Mg$_{3}$(AsO$_{4}$)$_{2}$ (P2$_{1}$/c, #14) / r2SCAN / u$_{rms}$(O) along a at 298 K: 0.092 Å / u$_{rms}$(O) along b at 298 K: 0.087 Å / root mean square atomic displacement (O, ∥ c, 298 K): 0.096 Å
La$_{2}$MgSn$_{2}$ (P4/mbm, #127) / r2SCAN / elastic stiffness constant C$_{11}$: 82.1 GPa / elastic stiffness constant C$_{12}$: 34.8 GPa / elastic stiffness constant C$_{13}$: 43.3 GPa / elastic stiffness constant C$_{33}$: 101 GPa / elastic stiffness constant C$_{44}$: 54.8 GPa / elastic stiffness constant C$_{66}$: 43.5 GPa
TiPd$_{2}$Zn$_{3}$ (P4mm, #99) / r2SCAN / Ti 3d PDOS at E$_{F}$ (states/eV/Ti atom): 1.17 / Pd 4d PDOS at E$_{F}$ (states/eV/Pd atom): 0.19 / Zn 3d PDOS at E$_{F}$ (states/eV/Zn atom): 0.008
CrRuFeGa (F-43m), on the lattice of CrRuFeAl / WC / magnetization M: 0.26 Bohr magnetons per atom